DFT results

crystal & symmetry & method & result \\
\hline
AgAu$_2$In$_2$ & P4/mbm, No. 127 & r2SCAN meta-GGA & unscreened free-carrier plasma energy ħω_p 7.27 eV; smallest principal Drude plasma energy ħω_p 6.39 eV; first (lowest) plasmon energy 10.10 eV; −ε$_1$/ε$_2$ at 633 nm 1.6; solar absorptance of an opaque sample 16 %; daylight transmission at 10 nm thickness 22 % \\
SrPdAl5 & P4/mmm & r2SCAN meta-GGA & unscreened free-carrier plasma energy ħω_p 5.09 eV; smallest principal Drude plasma energy ħω_p 3.70 eV; first (lowest) plasmon energy 13.99 eV; −ε$_1$/ε$_2$ at 633 nm 0.12; solar absorptance of an opaque sample 38 %; daylight transmission at 10 nm thickness 17 % \\
Mg$_6$IrPt$_2$ & P$\bar{3}$m1, No. 164 & r2SCAN meta-GGA & unscreened free-carrier plasma energy ħω_p 5.08 eV; smallest principal Drude plasma energy ħω_p 4.87 eV; first (lowest) plasmon energy 13.74 eV; −ε$_1$/ε$_2$ at 633 nm 0.48; solar absorptance of an opaque sample 33 %; daylight transmission at 10 nm thickness 27 % \\
MoRu4Ga3 & I4/mmm & r2SCAN meta-GGA & unscreened free-carrier plasma energy ħω_p 3.79 eV; smallest principal Drude plasma energy ħω_p 3.11 eV; first (lowest) plasmon energy 21.89 eV; solar absorptance of an opaque sample 45 %; daylight transmission at 10 nm thickness 14 %; spectral width of the indefinite-permittivity range 0.02 eV \\
Rh5Ga2Al & Pbam & r2SCAN meta-GGA & unscreened free-carrier plasma energy ħω_p 2.81 eV; smallest principal Drude plasma energy ħω_p 2.14 eV; first (lowest) plasmon energy 19.58 eV; −ε$_1$/ε$_2$ at 633 nm 0.11; solar absorptance of an opaque sample 37 %; daylight transmission at 10 nm thickness 17 % \\
Pt$_3$Au$_5$ & P2/m, No. 10 & r2SCAN meta-GGA & unscreened free-carrier plasma energy ħω_p 6.84 eV; smallest principal Drude plasma energy ħω_p 6.43 eV; −ε$_1$/ε$_2$ at 633 nm 0.77; solar absorptance of an opaque sample 28 %; daylight transmission at 10 nm thickness 28 %; spectral width of the indefinite-permittivity range 0.00 eV \\
HfTaNb$_{14}$ & Cmmm, No. 65 & r2SCAN meta-GGA & unscreened free-carrier plasma energy ħω_p 6.59 eV; smallest principal Drude plasma energy ħω_p 5.86 eV; first (lowest) plasmon energy 10.82 eV; −ε$_1$/ε$_2$ at 633 nm 0.29; solar absorptance of an opaque sample 30 %; daylight transmission at 10 nm thickness 26 % \\
BaPd$_4$Si$_{12}$ & Im$\bar{3}$, No. 204 & r2SCAN meta-GGA & unscreened free-carrier plasma energy ħω_p 3.89 eV; first (lowest) plasmon energy 15.74 eV; solar absorptance of an opaque sample 36 %; daylight transmission at 10 nm thickness 22 %; average imaginary part of the interband relative permittivity (800–2500 nm) 51 \\
Y3CoGa3Sn2 & P-62m & r2SCAN meta-GGA & unscreened free-carrier plasma energy ħω_p 2.93 eV; first (lowest) plasmon energy 14.22 eV; solar absorptance of an opaque sample 48 %; daylight transmission at 10 nm thickness 18 %; spectral width of the indefinite-permittivity range 0.00 eV; average imaginary part of the interband relative permittivity (800–2500 nm) 20 \\
SrPt$_3$O$_4$ & Pm$\bar{3}$n, No. 223 & r2SCAN meta-GGA & unscreened free-carrier plasma energy ħω_p 1.70 eV; solar absorptance of an opaque sample 59 %; daylight transmission at 10 nm thickness 48 %; average imaginary part of the interband relative permittivity (800–2500 nm) 16 \\
Mg$_5$Pd$_6$Si & Cmmm, No. 65 & r2SCAN meta-GGA & unscreened free-carrier plasma energy ħω_p 6.32 eV; smallest principal Drude plasma energy ħω_p 5.62 eV; first (lowest) plasmon energy 15.40 eV; −ε$_1$/ε$_2$ at 633 nm 1.3; solar absorptance of an opaque sample 27 %; daylight transmission at 10 nm thickness 50 % \\
Sc$_2$Hf$_2$Sn$_2$N & I4/mmm, No. 139 & r2SCAN meta-GGA & unscreened free-carrier plasma energy ħω_p 2.85 eV; smallest principal Drude plasma energy ħω_p 2.70 eV; first (lowest) plasmon energy 15.24 eV; solar absorptance of an opaque sample 50 %; daylight transmission at 10 nm thickness 27 %; spectral width of the indefinite-permittivity range 0.00 eV \\
AgAu$_5$Zn & P4/mmm, No. 123 & r2SCAN meta-GGA & unscreened free-carrier plasma energy ħω_p 7.37 eV; smallest principal Drude plasma energy ħω_p 7.09 eV; −ε$_1$/ε$_2$ at 633 nm 4.1; solar absorptance of an opaque sample 17 %; daylight transmission at 10 nm thickness 51 %; spectral width of the indefinite-permittivity range 0.00 eV \\
Nb2Ni3Rh3 & Pmmm & r2SCAN meta-GGA & unscreened free-carrier plasma energy ħω_p 3.42 eV; smallest principal Drude plasma energy ħω_p 3.05 eV; first (lowest) plasmon energy 9.40 eV; solar absorptance of an opaque sample 37 %; daylight transmission at 10 nm thickness 8 %; spectral width of the indefinite-permittivity range 0.00 eV \\
FrInPb & P4/nmm, No. 129 & r2SCAN meta-GGA & unscreened free-carrier plasma energy ħω_p 3.18 eV; smallest principal Drude plasma energy ħω_p 0.83 eV; first (lowest) plasmon energy 7.62 eV; solar absorptance of an opaque sample 52 %; daylight transmission at 10 nm thickness 32 %; spectral width of the indefinite-permittivity range 0.57 eV \\
TaVMo & P4/nmm & r2SCAN meta-GGA & unscreened free-carrier plasma energy ħω_p 6.22 eV; smallest principal Drude plasma energy ħω_p 4.68 eV; first (lowest) plasmon energy 14.75 eV; −ε$_1$/ε$_2$ at 633 nm 0.03; solar absorptance of an opaque sample 35 %; daylight transmission at 10 nm thickness 17 % \\